crystal, symmetry, system, method, work function [eV]
SrMnZrN3, -, "(110) film, about 9 Å thick (on the ordered crystal's own axes), with Pb for the outermost Sr", PBEsol, 3.7
(110) TaSi2C3 surface, "Cmc21, No. 36", 14.8 Å film, r2SCAN+rVV10, 3.5
PtAu4, R-3m, (01-15) surface, r²SCAN, 5.3
IrGe4, P3121, "(0001) surface, ending in Ge over Ir", r²SCAN, 4.6